Sc3CuIn3Si2 (space group P-62m) / r2SCAN+D3(BJ)-ATM+SOC / unit-cell volume (9 atoms) 170.1 Å³
Al2InP3 (space group Cc, #9) / r2SCAN+rVV10 / unit-cell volume 526.8 Å³ / number of atoms in the cell 24 / volume per atom 21.95 Å³
Hf5Te4 (space group I4/m, #87) / hybrid DFT (HSE06) / unit-cell volume (Z = 2) 432.8 Å³
simple cubic Bi (space group Pm-3m) / DFT (PBEsol) / unit-cell volume 33.52 Å³ / number of atoms in the cell 1 / volume per atom 33.52 Å³